When NaCa2IO6 in P21/c is calculated with DFT-r2SCAN, the constant-volume specific heat (Cv, 298 K) is 0.585 J/(g K).

We ran r2SCAN+U+rVV10 on V2Te2O7F2 in P-1 and found that its constant-volume specific heat (Cv, 298 K) is 0.485 J/(g K).

When NiLaF5 in C2/c, no. 15 is calculated with r2SCAN+U, the constant-volume specific heat (Cv, 298 K) is 0.523 J/(g K).

We ran r2SCAN+rVV10 on NiS2C2N2 in C2/m, no. 12 and found that its constant-volume specific heat (Cv, 298 K) is 0.731 J/(g K).

We ran r2SCAN+U on Ni9CuO10 in P-1, no. 2 and found that its constant-volume specific heat (Cv, 298 K) is 0.539 J/(g K).

When FeVO4·H2O in P-1, no. 2 is calculated with r2SCAN+U, the constant-volume specific heat (Cv, 298 K) is 0.771 J/(g K).

When UCs2O2Br4 in P2_1/c, no. 14 is calculated with r2SCAN+rVV10, the constant-volume specific heat (Cv, 298 K) is 0.242 J/(g K).

We ran DFT-r2SCAN on NbLi5O5 in C2/c, no. 15 and found that its constant-volume specific heat (Cv, 298 K) is 0.967 J/(g K).

We ran DFT-r2SCAN on PbTi2O6 in C2/m and found that its constant-volume specific heat (Cv, 298 K) is 0.429 J/(g K).

When RbScS2 in R-3m is calculated with DFT-r2SCAN, the constant-volume specific heat (Cv, 298 K) is 0.476 J/(g K).

We ran DFT-r2SCAN on PtFeHf2Sb2 in I-42d, no. 122 and found that its constant-volume specific heat (Cv, 298 K) is 0.167 J/(g K).

When Co2BiBP2O10 in P2_1/m, no. 11 is calculated with r2SCAN+U, the constant-volume specific heat (Cv, 298 K) is 0.462 J/(g K).

We ran DFT-r2SCAN on BeSnN2 in Pna21 and found that its constant-volume specific heat (Cv, 298 K) is 0.414 J/(g K).

We ran r2SCAN+U on orthorhombic LiVO5P and found that its constant-volume specific heat (Cv, 298 K) is 0.784 J/(g K).

When BeZn4S5 in I-4m2, no. 119 is calculated with DFT-r2SCAN, the constant-volume specific heat (Cv, 298 K) is 0.505 J/(g K).

We ran r2SCAN+rVV10 on Ba2BiInSe5 in Cmc21 and found that its constant-volume specific heat (Cv, 298 K) is 0.220 J/(g K).